{"compound": "Sr4Mg3Ag", "space_group": "P4/mmm", "method": "DFT (r2SCAN)", "Bader partial charge averaged over Sr sites [e]": 1.16, "Bader partial charge averaged over Mg sites [e]": -1.06, "Bader partial charge averaged over Ag sites [e]": -1.47}
{"compound": "NiPdAu2O4", "space_group": "C2/m", "method": "r²SCAN+U", "Bader partial charge averaged over Ni sites [e]": 1.35, "Bader partial charge averaged over Pd sites [e]": 1.42, "Bader partial charge averaged over Au sites [e]": 0.50, "Bader partial charge averaged over O sites [e]": -0.94}
{"compound": "Ge3Se2S", "space_group": "C2/m", "method": "DFT (r2SCAN)", "Bader partial charge averaged over Ge sites [e]": 0.77, "Bader partial charge averaged over Se sites [e]": -0.72, "Bader partial charge averaged over S sites [e]": -0.88}
{"compound": "Na3Sc3ZrTe8", "space_group": "R-3m", "method": "r²SCAN+rVV10", "Bader partial charge averaged over Na sites [e]": 0.85, "Bader partial charge averaged over Sc sites [e]": 1.71, "Bader partial charge averaged over Zr sites [e]": 1.86, "Bader partial charge averaged over Te sites [e]": -1.19}
{"compound": "K2NiAs2", "space_group": "Cmcm", "method": "r²SCAN+rVV10", "Bader partial charge averaged over K sites [e]": 0.76, "Bader partial charge averaged over Ni sites [e]": -0.01, "Bader partial charge averaged over As sites [e]": -0.75}
{"compound": "CrZn2", "space_group": "C2/m", "method": "DFT (r2SCAN)", "Bader partial charge averaged over Cr sites [e]": 0.45, "Bader partial charge averaged over Zn sites [e]": -0.22}
{"compound": "MnInAlSe4", "space_group": "I-4", "method": "r²SCAN+rVV10", "Bader partial charge averaged over Mn sites [e]": 1.13, "Bader partial charge averaged over In sites [e]": 1.15, "Bader partial charge averaged over Al sites [e]": 2.22, "Bader partial charge averaged over Se sites [e]": -1.12}
{"compound": "CsAc(SeO3)2", "space_group": "C2/c", "method": "DFT (r2SCAN)", "Bader partial charge averaged over Cs sites [e]": 0.89, "Bader partial charge averaged over Ac sites [e]": 2.40, "Bader partial charge averaged over Se sites [e]": 2.00, "Bader partial charge averaged over O sites [e]": -1.22}
{"compound": "YAg2Al3", "space_group": "P6/mmm", "method": "DFT (r2SCAN)", "Bader partial charge averaged over Y sites [e]": 1.68, "Bader partial charge averaged over Ag sites [e]": -1.64, "Bader partial charge averaged over Al sites [e]": 0.53}
{"compound": "FeNiSi2", "space_group": "Cm", "method": "DFT (r2SCAN)", "Bader partial charge averaged over Fe sites [e]": -0.32, "Bader partial charge averaged over Ni sites [e]": -0.53, "Bader partial charge averaged over Si sites [e]": 0.43}
{"compound": "CaAgAl6", "space_group": "P4/mmm", "method": "DFT (r2SCAN)", "Bader partial charge averaged over Ca sites [e]": 1.37, "Bader partial charge averaged over Ag sites [e]": -2.73, "Bader partial charge averaged over Al sites [e]": 0.31}
{"compound": "Cs2VBr4Cl2", "space_group": "Fmmm", "method": "r²SCAN+U+rVV10", "Bader partial charge averaged over Cs sites [e]": 0.86, "Bader partial charge averaged over V sites [e]": 1.83, "Bader partial charge averaged over Br sites [e]": -0.58, "Bader partial charge averaged over Cl sites [e]": -0.62}
{"compound": "EuPt2", "space_group": "Fd-3m", "method": "DFT (r2SCAN)", "Bader partial charge averaged over Eu sites [e]": 1.35, "Bader partial charge averaged over Pt sites [e]": -0.68}
{"compound": "NaBaBi", "space_group": "P-62m", "method": "r²SCAN+rVV10", "Bader partial charge averaged over Na sites [e]": 0.77, "Bader partial charge averaged over Ba sites [e]": 1.23, "Bader partial charge averaged over Bi sites [e]": -2.00}
{"compound": "Co2NbIn", "space_group": "P4/mmm", "method": "DFT (r2SCAN)", "Bader partial charge averaged over Co sites [e]": -0.58, "Bader partial charge averaged over Nb sites [e]": 1.01, "Bader partial charge averaged over In sites [e]": 0.15}
{"compound": "LaNb2Ir2", "space_group": "I4/mmm", "method": "DFT (r2SCAN)", "Bader partial charge averaged over La sites [e]": 1.50, "Bader partial charge averaged over Nb sites [e]": 1.13, "Bader partial charge averaged over Ir sites [e]": -1.88}